Simulation summary

r2SCAN with independent particles and HSE06's gap gives Mg2ZnTe3 (Cc) an Abbe number (ν_d) of 9.65, a polarization-dependent absorption edge shift of 0.02 eV, an ion-clamped dielectric constant within the independent-particle approximation (IPA) of 5.79, a maximum theoretical power conversion efficiency (PCE) of a solar absorber layer 500 nm thick of 5.8 % and a linear absorption coefficient at a wavelength of 589 nm of 0.00 per μm.